Calculations on WC-type molybdenum monophosphide (pressurized to 6 GPa) with DFT (PBEsol) yield a length of lattice vector a of 3.177 Å, a c-axis lattice parameter of 3.159 Å, a crystallographic density Dx of 7.634 g/cm^3, a mean nearest-neighbour distance of 2.420 Å, a d_min(Mo–first shell) of 2.420 Å and a maximum first-shell bond length around molybdenum of 2.420 Å. Experiment gives MoP (P-6m2) at ambient pressure a density of 7.34 g/cm³. Experiment gives MoP (WC type, P-6m2) at ambient pressure a = 3.23, c = 3.2 Å.